Computed values

r2SCAN gives CrNi12Zn3 in P4/mmm a unit cell volume (Z = 1) of 175.7 Å³ and a volume per atom of 10.98 Å³. LDA predicts that Cd₃PbSe₄ (cadmium lead selenide) in R3m, rhombohedral has a unit cell volume (hexagonal axes) of 710.6 Å³ and a number of atoms in the cell of 24. PET-MAD-S 1.6 (machine-learned potential) gives Pb₆SeS₂Te₃ in Cm, monoclinic a unit cell volume (Z = 2) of 756.2 Å³. LDA predicts that BiSb₃Se₆ in Cm, monoclinic has a unit cell volume (20 atoms) of 534.7 Å³.